Simulation summary

crystal; space group; system; method; remark; result
MoCa3O6; No. 12; free carriers (electrons); r2SCAN + SOC; -; "Seebeck coefficient at room temperature and a carrier concentration of 1e+18 cm⁻³ -581 uV/K; Seebeck coefficient at room temperature and a carrier concentration of 1e+19 cm⁻³ -384 uV/K; Seebeck coefficient at room temperature and a carrier concentration of 1e+20 cm⁻³ -205 uV/K; Seebeck coefficient at room temperature and a carrier concentration of 1e+21 cm⁻³ -88 uV/K"
CoTaGe; No. 62; free carriers (electrons); r2SCAN + SOC; The undoped crystal's own electrons and holes change the coefficient by 10 μV/K or more up to 10²¹ per cm³ at 300 K, up to 10²¹ at 600 K and up to 10²¹ at 900 K, and the second set's often at heavier doping and lower temperature too. Those values, of which some even have their sign reversed, hang on the overlap, and on giving electrons and holes the same relaxation time. HSE06 gives these bands no gap; "Seebeck coefficient at room temperature and a carrier concentration of 1e+18 cm⁻³ 5 uV/K; Seebeck coefficient at room temperature and a carrier concentration of 1e+19 cm⁻³ 5 uV/K; Seebeck coefficient at room temperature and a carrier concentration of 1e+20 cm⁻³ 1 uV/K; Seebeck coefficient at room temperature and a carrier concentration of 1e+21 cm⁻³ -31 uV/K"
BiCa2BaAs; No. 99; free carriers (electrons); r2SCAN + SOC; -; "Seebeck coefficient at room temperature and a carrier concentration of 1e+18 cm⁻³ -338 uV/K; Seebeck coefficient at room temperature and a carrier concentration of 1e+19 cm⁻³ -171 uV/K; Seebeck coefficient at room temperature and a carrier concentration of 1e+20 cm⁻³ -86 uV/K; Seebeck coefficient at room temperature and a carrier concentration of 1e+21 cm⁻³ -47 uV/K"
Au2SrGeSe4; No. 23; holes; HSE06 + SOC; -; "Seebeck coefficient at room temperature and a carrier concentration of 1e+18 cm⁻³ 420 uV/K; Seebeck coefficient at room temperature and a carrier concentration of 1e+19 cm⁻³ 226 uV/K; Seebeck coefficient at room temperature and a carrier concentration of 1e+20 cm⁻³ 71 uV/K"
LaSiP3; No. 14; holes; r2SCAN + SOC; The undoped crystal's own electrons and holes change the coefficient by 10 μV/K or more up to 10¹⁸ per cm³ at 900 K, and the second set's often at heavier doping and lower temperature too. Those values hang on the gap, and on giving electrons and holes the same relaxation time. r2SCAN usually makes a gap too narrow. HSE06 gives these bands a gap of 1.27 eV; "Seebeck coefficient at room temperature and a carrier concentration of 1e+18 cm⁻³ 621 uV/K; Seebeck coefficient at room temperature and a carrier concentration of 1e+19 cm⁻³ 424 uV/K; Seebeck coefficient at room temperature and a carrier concentration of 1e+20 cm⁻³ 233 uV/K; Seebeck coefficient at room temperature and a carrier concentration of 1e+21 cm⁻³ 61 uV/K"
Zn2MgO3; No. 9; free carriers (electrons); HSE06 + SOC; -; "Seebeck coefficient at room temperature and a carrier concentration of 1e+18 cm⁻³ -339 uV/K; Seebeck coefficient at room temperature and a carrier concentration of 1e+19 cm⁻³ -156 uV/K; Seebeck coefficient at room temperature and a carrier concentration of 1e+20 cm⁻³ -43 uV/K"
Na2Mg(SO3)2·2H2O; No. 2; holes; HSE06 + SOC; The holes are so heavy that they may hop rather than move in bands, which the calculation assumes; "Seebeck coefficient at room temperature and a carrier concentration of 1e+18 cm⁻³ 798 uV/K; Seebeck coefficient at room temperature and a carrier concentration of 1e+19 cm⁻³ 600 uV/K; Seebeck coefficient at room temperature and a carrier concentration of 1e+20 cm⁻³ 401 uV/K; Seebeck coefficient at room temperature and a carrier concentration of 1e+21 cm⁻³ 197 uV/K"
InSiTe3; No. 162; holes; r2SCAN + SOC; The undoped crystal's own electrons and holes change the coefficient by 10 μV/K or more up to 10¹⁸ per cm³ at 600 K and up to 10¹⁹ at 900 K, and the second set's often at heavier doping and lower temperature too. Those values, of which some even have their sign reversed, hang on the gap, and on giving electrons and holes the same relaxation time. r2SCAN usually makes a gap too narrow. HSE06 gives these bands a gap of 0.81 eV; "Seebeck coefficient at room temperature and a carrier concentration of 1e+18 cm⁻³ 397 uV/K; Seebeck coefficient at room temperature and a carrier concentration of 1e+19 cm⁻³ 219 uV/K; Seebeck coefficient at room temperature and a carrier concentration of 1e+20 cm⁻³ 119 uV/K; Seebeck coefficient at room temperature and a carrier concentration of 1e+21 cm⁻³ 71 uV/K"
Y2C3; No. 220; free carriers (electrons); r2SCAN + SOC; The undoped crystal's own electrons and holes change the coefficient by 10 μV/K or more up to 10²¹ per cm³ at 300 K, up to 10²¹ at 600 K and up to 10²¹ at 900 K, and the second set's often at heavier doping and lower temperature too. Those values hang on the overlap, and on giving electrons and holes the same relaxation time. r2SCAN can close a real gap. HSE06 gives these bands no gap; "Seebeck coefficient at room temperature and a carrier concentration of 1e+18 cm⁻³ -16 uV/K; Seebeck coefficient at room temperature and a carrier concentration of 1e+19 cm⁻³ -16 uV/K; Seebeck coefficient at room temperature and a carrier concentration of 1e+20 cm⁻³ -19 uV/K; Seebeck coefficient at room temperature and a carrier concentration of 1e+21 cm⁻³ -30 uV/K"
Sn2PtFeTa2; No. 122; free carriers (electrons); r2SCAN + SOC; The undoped crystal's own electrons and holes change the coefficient by 10 μV/K or more up to 10¹⁸ per cm³ at 900 K, and the second set's often at heavier doping and lower temperature too. Those values hang on the gap, and on giving electrons and holes the same relaxation time. HSE06 gives these bands a gap of 1.33 eV; "Seebeck coefficient at room temperature and a carrier concentration of 1e+18 cm⁻³ -477 uV/K; Seebeck coefficient at room temperature and a carrier concentration of 1e+19 cm⁻³ -282 uV/K; Seebeck coefficient at room temperature and a carrier concentration of 1e+20 cm⁻³ -113 uV/K; Seebeck coefficient at room temperature and a carrier concentration of 1e+21 cm⁻³ -33 uV/K"
Ba3PtAl10O20; C2/m; electrons; HSE06 + SOC; The electrons are so heavy that they may hop rather than move in bands, which the calculation assumes; "Seebeck coefficient at room temperature and a carrier concentration of 1e+18 cm⁻³ -737 uV/K; Seebeck coefficient at room temperature and a carrier concentration of 1e+19 cm⁻³ -539 uV/K; Seebeck coefficient at room temperature and a carrier concentration of 1e+20 cm⁻³ -339 uV/K; Seebeck coefficient at room temperature and a carrier concentration of 1e+21 cm⁻³ -124 uV/K"
CdAg2SiTeS3; No. 8; free carriers (electrons); r2SCAN + SOC; -; "Seebeck coefficient at room temperature and a carrier concentration of 1e+18 cm⁻³ -285 uV/K; Seebeck coefficient at room temperature and a carrier concentration of 1e+19 cm⁻³ -115 uV/K; Seebeck coefficient at room temperature and a carrier concentration of 1e+20 cm⁻³ -32 uV/K"